First-principles data

At the DFT-r2SCAN level, Rb2TeCl2Br4 (space group I4/m) shows a unit cell volume (Z = 2) of 612.5 Å³ and a volume per atom of 34.03 Å³. At the SevenNet-0 (machine-learned potential) level, tetragonal SrZrO3 shows a unit cell volume (Z = 4) of 287.7 Å³. At the OFR2 level, ZrTi5Sn2 (space group I4/mmm) shows a volume of the conventional unit cell of 293.0 Å³, a number of formula units Z of 2 and a volume per atom of 18.31 Å³. According to r2SCAN+rVV10, C10H18Cl4N4O2W (space group C2/c) has a cell volume of 1728 Å³ and a number of formula units Z of 4. According to HSE12+SOC, Mg2ScWO6 (space group C2/m) has a volume of the conventional unit cell (20 atoms) of 218.6 Å³ and a volume per atom of 10.93 Å³. According to DFT-HSE06, NaGaGeSeS3 (space group P1) has a volume of the conventional unit cell (7 atoms) of 177.6 Å³. At the DFT-r2SCAN level, FeNi2Ga (space group P4/mmm) (remark: doubtful) shows a volume of the conventional unit cell (Z = 1) of 46.64 Å³. At the r2SCAN+rVV10 level, Li3In3Sn5 (space group R3m) shows a unit cell volume (hexagonal axes, 33 atoms) of 888.7 Å³. According to r2SCAN+rVV10, C6H8ClNO2 (space group P21/c) has a unit cell volume (Z = 4) of 694.1 Å³ and a volume per atom of 9.640 Å³. According to DFT-r2SCAN, Li2Ba3Fe4As6 (space group C2/m) has a volume of the unit cell of 668.4 Å³, a number of formula units Z of 2 and a volume per atom of 22.28 Å³. According to DFT-r2SCAN, Mg2Pb3S3Se2 (space group R-3m) has a cell volume (hexagonal axes) of 722.2 Å³, a number of atoms in the cell of 30 and a volume per atom of 24.07 Å³. At the DFT-PBEsol level, perovskite-type RbNbO3 (space group Amm2) shows a cell volume V of 134.4 Å³ and a number of formula units Z of 2.